Computed values

Cs₂InAlBr₄Cl₂ (I4/mmm, No. 139) by MACE-MPA-0 (machine-learned potential) → unit cell volume 730.1 Å³, number of formula units Z 2
KTlB$_2$Br$_8$ (No. 148) by r2SCAN+rVV10 → cell volume V (hexagonal axes) 1063 Å³, number of atoms in the cell 36, volume per atom 29.53 Å³
Hf2Pt2TlSb (I-42d) by r2SCAN+D3(BJ) → unit cell volume (Z = 4) 510.3 Å³
Y$_2$HfZrO$_7$ (No. 8) by PBEsol → cell volume V (22 atoms) 351.3 Å³, volume per atom 15.97 Å³
TiRe$_2$ (No. 139) by r2SCAN → cell volume V 89.34 Å³, number of formula units Z 2, volume per atom 14.89 Å³
Ta3MoS6 (R3) by PET-OMAD-S (machine-learned potential) → volume of the conventional unit cell (hexagonal axes) 509.8 Å³, number of formula units Z 3
Hf$_4$Cr (No. 87) by HSE06 → unit cell volume (Z = 2) 205.5 Å³
ordered Nb$_{0.5}$Ta$_{0.5}$C (No. 123) by rSCAN → volume of the unit cell 44.97 Å³, number of atoms in the cell 4
RbSrCl₃ (Cmcm) by r2SCAN+rVV10 → volume of the conventional unit cell (Z = 4) 625.2 Å³, volume per atom 31.26 Å³
MnAgAu6 (Amm2) by r2SCAN → unit cell volume (16 atoms) 277.1 Å³, volume per atom 17.32 Å³
OsTe$_2$Cl$_{12}$ (No. 2) by r2SCAN+rVV10 → unit cell volume 399.6 Å³, number of formula units Z 1
ordered Na$_{0.5}$Li$_{2.5}$TeF (No. 139) by r2SCAN → volume of the unit cell (20 atoms) 313.5 Å³, volume per atom 15.67 Å³
In$_4$Ga$_2$As$_3$PSb$_2$ (No. 1) by r2SCAN+D3(BJ) → unit cell volume 331.0 Å³, number of atoms in the cell 12, volume per atom 27.58 Å³
CsK$_2$TeH (No. 123) by PET-OMat-S (machine-learned potential) → unit cell volume 178.9 Å³, number of atoms in the cell 5
Zr$_3$Ru$_2$Ir (No. 123) by r2SCAN → unit cell volume (6 atoms) 104.9 Å³
HfTiSi$_2$ (No. 31) by PET-OMAD-S (machine-learned potential) → conventional cell volume 125.0 Å³, number of formula units Z 2, volume per atom 15.62 Å³
LaAu$_2$GaSi (No. 107) by r2SCAN → unit-cell volume (10 atoms) 202.1 Å³, volume per atom 20.21 Å³
Pt$_8$Sn (No. 139) by SG4 → cell volume V (18 atoms) 277.0 Å³, volume per atom 15.39 Å³
Zr$_5$Ni$_3$ (No. 123) by PBEsol → unit cell volume (8 atoms) 139.4 Å³, volume per atom 17.43 Å³
Cs3Ag2YF9 (P-3m1) by r2SCAN → unit-cell volume 280.8 Å³, number of atoms in the cell 15, volume per atom 18.72 Å³
Hf2MoPtSi2 (Pmc21) by MACE-MPA-0 (machine-learned potential) → cell volume 197.3 Å³, number of formula units Z 2
Mo$_2$Al$_2$C (No. 194) by BEEF-vdW → conventional cell volume 146.8 Å³, number of atoms in the cell 10
Al$_3$P$_2$As (No. 119) by GFN1-xTB (tight binding) → unit cell volume (12 atoms) 257.6 Å³
Pd$_5$In$_2$Sn (No. 139) by r2SCAN → unit cell volume 269.0 Å³, number of formula units Z 2
Ba$_5$Hf$_4$TaN$_{10}$ (No. 85) by r2SCAN → volume of the unit cell 707.6 Å³, number of atoms in the cell 40
Ca2Ir2Ge (Immm) by PBE → cell volume V (10 atoms) 208.4 Å³
CuGa$_5$Te$_8$ (No. 5) by r2SCAN+rVV10 → cell volume V 832.4 Å³, number of formula units Z 2
Y$_2$InGaO$_6$ (No. 146) by LAK → unit cell volume (hexagonal axes) 394.6 Å³, number of formula units Z 3
otavite (CdCO3) (R-3c) by RPBE → volume of the conventional unit cell (hexagonal axes, Z = 6) 377.4 Å³
C$_{10}$H$_{12}$As$_2$O$_4$ (No. 2) by rVV10 → cell volume (28 atoms) 300.2 Å³
LiInI (No. 2) by r2SCAN → unit cell volume (Z = 4) 358.8 Å³
Ca$_3$Zn$_2$Ga$_4$ (No. 12) by r2SCAN → volume of the unit cell 386.3 Å³, number of atoms in the cell 18, volume per atom 21.46 Å³